## M'-type gadolinium tantalate
MACE-MPA-0 (machine-learned potential) results
conventional cell volume: 156.2 Å³
number of formula units Z: 2

## ZrTa$_{2}$ReOs$_{2}$ (P4/mmm, no. 123)
r²SCAN results
conventional cell volume: 198.1 Å³
number of formula units Z: 2

## Cs$_{2}$NaGaCl$_{6}$ (Fm$\bar{3}$m, no. 225)
rVV10 results
conventional cell volume (Z = 4): 1098 Å³
volume per atom: 27.46 Å³

## VNi (P4/mmm)
HISS+SOC results
conventional cell volume: 22.71 Å³
number of atoms in the cell: 2

## CaMn$_{2}$O$_{8}$ (P$\bar{3}$m1, no. 164)
rVV10 results
conventional cell volume: 159.7 Å³
number of formula units Z: 1

## Mg$_{3}$Y (Pm$\bar{3}$m, no. 221)
SCAN results
conventional cell volume: 101.2 Å³
number of formula units Z: 1

## CaMg$_{2}$P$_{2}$ (I4/mmm, no. 139)
MACE-MPA-0 (machine-learned potential) results
conventional cell volume: 215.0 Å³
number of atoms in the cell: 10

## SrCaZnN2 (I4mm)
rev-vdW-DF2 results
conventional cell volume: 178.2 Å³
number of formula units Z: 2

## AlZr$_{3}$N$_{2}$ (P6$_{3}$/mmc, no. 194)
r²SCAN results
conventional cell volume: 178.7 Å³
number of formula units Z: 2
volume per atom: 14.89 Å³

## CoPt$_{3}$ (P4/mmm, no. 123)
WC results
conventional cell volume (Z = 1): 56.58 Å³

## GdRh (Pm-3m)
r²SCANh results
conventional cell volume: 41.20 Å³
number of atoms in the cell: 2
volume per atom: 20.60 Å³

## trigonal lithium hexafluorozirconate
r²SCAN results
conventional cell volume (Z = 1): 97.82 Å³